Within DFT (PBE), wurtzite CdSe [#186] is found to have a unit-cell volume of 119.0 Å³ and a number of atoms in the cell of 4.
barium niobium oxide (Ba2Nb5O9) [#123] was studied in DFT (PBE), where its unit cell volume (16 atoms) equals 217.1 Å³.
Within DFT (PBE), lanthanum iron antimonide (LaFe4Sb12) [#204] is found to have a unit cell volume (Z = 2) of 778.1 Å³.
lithium indium aluminum sulfide (Li3InAl2S6) [#82] was studied in DFT (PBEsol), where its volume of the conventional unit cell (48 atoms) equals 983.0 Å³.
InGaB2Sb4 [#38] was studied in r2SCAN meta-GGA, where its volume of the unit cell equals 394.3 Å³, its number of formula units Z equals 2 and its volume per atom equals 24.64 Å³.
Within PET-OMAD-S (machine-learned potential), the Ag-Bi compound Ag3Bi2 [#164] is found to have a volume of the conventional unit cell of 116.9 Å³, a number of formula units Z of 1 and a volume per atom of 23.38 Å³.
Pb2HgSSe2 [#36] was studied in HSE06 hybrid DFT, where its conventional cell volume equals 697.8 Å³, its number of formula units Z equals 4 and its volume per atom equals 29.07 Å³.
Within r2SCAN meta-GGA, calcium rhodium copper antimonide (Ca2Rh4CuSb3) [#115] is found to have a volume of the unit cell of 199.6 Å³, a number of atoms in the cell of 10 and a volume per atom of 19.96 Å³.
Within DFT (PBEsol), Ca2C4N4SeS3 [#1] is found to have a volume of the unit cell (14 atoms) of 239.5 Å³ and a volume per atom of 17.11 Å³.
the Ta-In compound Ta2In [#139] was studied in MS-B86bl, where its unit cell volume (6 atoms) equals 113.9 Å³ and its volume per atom equals 18.98 Å³.
the Y-Pd-Ag compound Y2PdAg [#225] was studied in r2SCAN meta-GGA, where its unit cell volume equals 360.8 Å³ and its number of formula units Z equals 4.
Within DFT (PBEsol), copper nickel oxide (CuNiO2) [#115] is found to have a conventional cell volume of 81.05 Å³ and a number of formula units Z of 2.
La4SbS7 [#115] was studied in SevenNet-0 (machine-learned potential), where its unit-cell volume (Z = 1) equals 287.1 Å³.
lanthanum oxide (La2O3) [#155] was studied in r2SCAN meta-GGA, where its unit cell volume (hexagonal axes, Z = 3) equals 268.6 Å³.
Within DFT (PBEsol), hafnium carbide (HfC) [#186] is found to have a volume of the unit cell of 113.6 Å³ and a number of atoms in the cell of 8.
Within r2SCAN meta-GGA, VMn2 [P-3m1] is found to have a conventional cell volume of 83.76 Å³ and a number of formula units Z of 2.
Within SevenNet-0+D3(BJ) (machine-learned potential), Cs3KBr2I2 [#166] (remark: doubtful: it relaxed to a cell whose proportions differ from the given one's by over 8%) is found to have a unit-cell volume (hexagonal axes) of 1165 Å³, a number of formula units Z of 3 and a volume per atom of 48.52 Å³.
GaAlBAs3 [Cm] was studied in DFT (PBEsol), where its unit cell volume equals 232.3 Å³ and its number of formula units Z equals 2.
Within r2SCAN meta-GGA, tantalum vanadium nitride (TaV3N3) [#12] is found to have a unit cell volume (Z = 2) of 141.0 Å³.
Within DFT (PBEsol), the Zr-Nb-Ag compound Zr2NbAg [#123] is found to have a unit-cell volume (Z = 1) of 78.25 Å³.
L10 PtMn was studied in DFT (PBEsol) (remark: not the ground state), where its unit cell volume equals 28.77 Å³ and its number of atoms in the cell equals 2.
the Ba-Ag-Al compound BaAgAl2 [#166] was studied in AM05, where its volume of the unit cell (hexagonal axes, 12 atoms) equals 313.0 Å³.
InGaAl2As2Sb2 [#6] was studied in DFT (PBE), where its conventional cell volume (8 atoms) equals 226.9 Å³.
Within r2SCAN meta-GGA, In6Te3SeS4 [#1] is found to have a unit cell volume (14 atoms) of 365.4 Å³.
C20H12As4S4 [#15] was studied in vdW-DF2, where its unit-cell volume equals 2349 Å³, its number of formula units Z equals 4 and its volume per atom equals 14.68 Å³.
Within PET-OMAD-S (machine-learned potential), thallium silver bismuth chloride (Tl2AgBiCl6) [#225] is found to have a unit cell volume (Z = 4) of 1168 Å³.
chromium indium arsenide (Cr2InAs3) [#156] was studied in r2SCAN+rVV10, where its unit cell volume (78 atoms) equals 1562 Å³ and its volume per atom equals 20.02 Å³.
Within DFT (PBEsol), strontium platinum oxide (SrPtO3) [#63] is found to have a unit cell volume of 246.6 Å³ and a number of atoms in the cell of 20.
Within r2SCAN+rVV10, C7H7BO3 [#9] is found to have a unit cell volume (Z = 4) of 650.2 Å³.
strontium yttrium hafnium oxide (Sr16YHf7O32) [#6] was studied in PBE0, where its unit cell volume (56 atoms) equals 862.4 Å³.
the Ti-Ta-Mo compound Ti2TaMo3 [#156] was studied in SevenNet-l3i5 (machine-learned potential), where its conventional cell volume equals 98.20 Å³ and its number of atoms in the cell equals 6.
the Au-In-Sn compound AuInSn [#186] was studied in AM05, where its unit cell volume equals 142.3 Å³ and its number of atoms in the cell equals 6.